We ran PBEsol on PbZrO3 (P21/m) and found that its unit cell volume is 136.9 Å³ and its number of atoms in the cell is 10. When In3PAs2 (Immm) is calculated with rVV10, the unit cell volume is 284.2 Å³, the number of atoms in the cell is 12 and the volume per atom is 23.68 Å³. We ran PBEsol on NaAu4Bi2 (R-3m) and found that its unit cell volume (hexagonal axes, 21 atoms) is 475.3 Å³. When ordered HgSi0.25Ge0.75 (R3m) is calculated with r2SCAN, the unit cell volume (hexagonal axes) is 632.5 Å³ and the number of atoms in the cell is 24. We ran PBE on TiSi3O8 (P3m1) and found that its unit cell volume (Z = 1) is 228.1 Å³ and its volume per atom is 19.01 Å³. When YOsH6 (R-3m) is calculated with LDA, the unit cell volume (hexagonal axes) is 188.0 Å³ and the number of atoms in the cell is 24. We ran r2SCAN on V4CNS2 (P-3m1) and found that its unit cell volume is 92.00 Å³, its number of formula units Z is 1 and its volume per atom is 11.50 Å³. When GeSiCSn (P3m1) is calculated with PBEsol, the unit cell volume is 219.0 Å³ and the number of atoms in the cell is 12. When IrSb2 (Fm-3m) is calculated with WC, the unit cell volume is 266.8 Å³ and the number of atoms in the cell is 12. When BaTeF6 (C2/m) is calculated with r2SCAN, the unit cell volume (Z = 2) is 405.3 Å³. We ran r2SCAN on B2Al4P3As3 (P3m1) and found that its unit cell volume is 224.8 Å³, its number of atoms in the cell is 12 and its volume per atom is 18.73 Å³. We ran MACE-MPA-0 (machine-learned potential) on gallium antimonide (GaSb) (I-4m2) and found that its unit cell volume is 119.3 Å³ and its number of formula units Z is 2. We ran r2SCAN+rVV10 on CaGa2Br5Cl (P212121) and found that its unit cell volume (Z = 4) is 1043 Å³. We ran PBE on ordered AlSb0.25As0.75 (P-43m) and found that its unit cell volume (8 atoms) is 201.1 Å³. When Pb2CoSbO6 (Fm-3m) is calculated with PBEsol (remark: doubtful: the cells may be in different spin or electronic states, so their differences needn't come from the stated change), the unit cell volume (Z = 4) is 496.2 Å³. When RhPdZnGa (Cmm2) is calculated with r2SCAN+SOC, the unit cell volume is 110.0 Å³ and the number of formula units Z is 2. When CsMg4Sb2O6F7 (P312) is calculated with r2SCAN, the unit cell volume (Z = 1) is 274.4 Å³. When ordered In0.75Al0.25P (R3m) is calculated with r2SCAN, the unit cell volume (hexagonal axes, 24 atoms) is 585.2 Å³ and the volume per atom is 24.38 Å³. When CoAlSi (P21/m) is calculated with HSE06, the unit cell volume (Z = 2) is 79.47 Å³. We ran rev-vdW-DF2 on Ba2InO (Cmcm) and found that its unit cell volume (16 atoms) is 457.4 Å³. We ran r2SCAN on Co3Au2Al4 (I4/mmm) and found that its unit cell volume is 236.0 Å³ and its number of atoms in the cell is 18. When CaPd2Sn (P4/mmm) is calculated with PET-OMat-S (machine-learned potential), the unit cell volume is 78.62 Å³, the number of atoms in the cell is 4 and the volume per atom is 19.66 Å³. We ran r2SCAN on CaCo2O4 (P4122) and found that its unit cell volume (Z = 4) is 290.6 Å³. We ran r2SCAN on Fe7Ni (Im-3m) and found that its unit cell volume is 185.8 Å³, its number of atoms in the cell is 16 and its volume per atom is 11.61 Å³. When C14 NbCr2 is calculated with SevenNet-0 (machine-learned potential), the unit cell volume (12 atoms) is 168.7 Å³ and the volume per atom is 14.06 Å³. We ran PBEsol on LuSiGeNbO8 (I-4m2) and found that its unit cell volume is 270.1 Å³ and its number of formula units Z is 2. When RuIr3 (Pmmm) is calculated with PET-OMAD-S (machine-learned potential), the unit cell volume is 55.46 Å³ and the number of formula units Z is 1. We ran r2SCAN+rVV10 on Nb2S2IBr (Imm2) and found that its unit cell volume is 572.6 Å³, its number of atoms in the cell is 24 and its volume per atom is 23.86 Å³. When MoCo3Si4 (R3) is calculated with r2SCAN, the unit cell volume (hexagonal axes, Z = 3) is 282.2 Å³ and the volume per atom is 11.76 Å³. When Ti3Co2Si3 (Cmcm) is calculated with PET-OMat-S (machine-learned potential), the unit cell volume is 436.1 Å³ and the number of atoms in the cell is 32. We ran PBEsol on CoPt3Ni2Si3 (Imm2) and found that its unit cell volume is 237.0 Å³ and its number of atoms in the cell is 18. We ran r2SCAN+rVV10 on Cu3Sn2O5 (P1) and found that its unit cell volume is 267.6 Å³ and its number of formula units Z is 2.